Computed values

Within DFT (r2SCAN), Sc4RhAu2Zn (space group R-3m) is found to have an energy above hull of 30 meV/atom, a cohesive energy of 4.51 eV/atom, a states at Fermi level of 0.61 per eV per atom, an unenhanced Sommerfeld coefficient of 11.60 mJ/(mol K²), a density of 8.33 g/cm³ and a formation energy with spin-orbit coupling of -0.799 eV/atom.